{"compound": "tetragonal cesium strontium chloride", "method": "r2SCAN+rVV10", "magnetic moment [μB per formula unit]": 0.00}
{"compound": "TlSe-type KInS2", "method": "r2SCAN", "net magnetisation per formula unit [μB]": 0.00}
{"compound": "CaPtOF2", "space_group": "No. 14", "method": "r2SCAN", "magnetic moment [μB/formula unit]": 0.00}
{"compound": "BaMgVO4", "space_group": "No. 107", "method": "LDA", "remark": "another spin order may be lower", "magnetic moment [μB per formula unit]": 0.55}
{"compound": "Th2ZrO6", "space_group": "No. 15", "method": "r2SCAN", "total magnetic moment per formula unit [μB]": 0.00}
{"compound": "ScInMnMoO6", "space_group": "No. 146", "method": "r2SCAN", "remark": "another spin order may be lower", "total spin moment [μB/formula unit]": 7.0}
{"compound": "Rb2NaCoF6", "space_group": "No. 71", "method": "r2SCAN+U", "total magnetic moment [μB per formula unit]": 0.00}
{"compound": "BaBi2Sb", "space_group": "No. 123", "method": "optB86b-vdW", "total spin moment [μB/formula unit]": 0.00}
{"compound": "RhPd4In4Ga", "space_group": "No. 160", "method": "HSE06+D3", "net moment [μB/formula unit]": 0.00}
{"compound": "rock-salt chromium nitride", "space_group": "No. 225", "method": "AM05", "remark": "not the ground state", "total spin moment per formula unit [μB]": 1.40}
{"compound": "Na3AuO", "space_group": "No. 221", "method": "r2SCAN", "net magnetic moment [μB per formula unit]": 0.00}
{"compound": "Ba2MnB2O6", "space_group": "No. 166", "method": "r2SCAN", "total magnetic moment [μB/formula unit]": 0.00}